DFT results

NbKS5 in #14 / r²SCANh / unit-cell volume 1340 Å³ / number of atoms in the cell 56
Ga5PAs2Sb2 in #8 / DFT (PBE) / unit-cell volume 509.4 Å³ / number of formula units Z 2 / volume per atom 25.47 Å³
CoCd4 in #87 / HSE06 hybrid DFT / unit-cell volume (10 atoms) 189.3 Å³
BaAl4 in I4/mmm / PBE+D3(BJ) / unit-cell volume 229.0 Å³ / number of formula units Z 2 / volume per atom 22.90 Å³
fluorite-type PtAl2 in Fm-3m / DFT (PBE) / unit-cell volume (12 atoms) 210.8 Å³
Al2Ni in #225 / r2SCAN meta-GGA / unit-cell volume (Z = 4) 178.8 Å³
Y2O2Te (yttrium oxytelluride) in #139 / optB88-vdW / unit-cell volume (10 atoms) 193.0 Å³ / volume per atom 19.30 Å³
Cs3Nb2S11 in P21/c / r²SCAN+rVV10 / unit-cell volume (64 atoms) 1862 Å³
ceria (CeO2) / r²SCAN+D3(BJ)-ATM / unit-cell volume 159.9 Å³ / number of formula units Z 4
Zr2SrBaO6 in #38 / DFT-LDA / unit-cell volume (20 atoms) 280.5 Å³
CdAu5Ca in #119 / r2SCAN meta-GGA / unit-cell volume (14 atoms) 279.0 Å³
Sc3O4 in #15 / r2SCAN meta-GGA / unit-cell volume (112 atoms) 1419 Å³ / volume per atom 12.67 Å³